{"formula": "NiCuSb2", "sg": "P-3m1", "xc": "r²SCAN", "cell volume (4 atoms) [Å³]": 73.08}
{"formula": "Na3As-type Rb3Sb", "xc": "HSE", "conventional cell volume (8 atoms) [Å³]": 397.0}
{"formula": "Ti3Nb2Ge3", "sg": "P63/mcm", "xc": "DFT-LDA", "unit cell volume [Å³]": 256.2, "number of atoms in the cell": 16}
{"formula": "hafnium zirconium molybdenum selenide HfZrMoSe6", "sg": "R3", "xc": "DFT-LDA", "remark": "doubtful", "unit cell volume (hexagonal axes) [Å³]": 571.6, "number of formula units Z": 3}
{"formula": "zinc cadmium sulfide Zn3CdS4", "sg": "P-43m", "xc": "GGA-PBEsol", "unit cell volume [Å³]": 164.3, "number of formula units Z": 1}
{"formula": "Co-Ru compound CoRu", "sg": "Pmma", "xc": "r²SCAN", "unit cell volume (4 atoms) [Å³]": 48.52}
{"formula": "CuMoSe4", "sg": "P-1", "xc": "PET-OMat-S (machine-learned potential)", "volume of the unit cell (12 atoms) [Å³]": 254.1, "volume per atom [Å³]": 21.17}
{"formula": "tetragonal Ni2BaAs2", "xc": "GGA-PBEsol", "unit cell volume [Å³]": 192.8, "number of formula units Z": 2}
{"formula": "antifluorite Li2S", "sg": "Fm-3m", "xc": "MACE-MPA-0 (machine-learned potential)", "unit cell volume [Å³]": 188.2, "number of formula units Z": 4}
{"formula": "zirconium germanide Zr2Ge", "sg": "P4/nmm", "xc": "r²SCAN", "unit cell volume (6 atoms) [Å³]": 121.0}
{"formula": "PBr5", "sg": "P4/nmm", "xc": "rev-vdW-DF2", "cell volume V [Å³]": 377.0, "number of formula units Z": 2, "volume per atom [Å³]": 31.41}
{"formula": "rubidium cadmium yttrium bromide RbCdYBr6", "sg": "P312", "xc": "optB88-vdW", "remark": "doubtful: it relaxed to a cell whose proportions differ from the given one's by over 8%", "unit-cell volume [Å³]": 330.8, "number of atoms in the cell": 9, "volume per atom [Å³]": 36.76}